EuPt2 [Fd-3m], 151Eu Mössbauer spectrum by r²SCAN -> isomer shift against EuF3 (Eu) -6.4 mm/s, quadrupole coupling (Eu) 0.00 mm/s
Na2EuF6 [Amm2, no. 38], 151Eu Mössbauer spectrum by r²SCAN -> isomer shift against EuF3 (Eu) 8.0 mm/s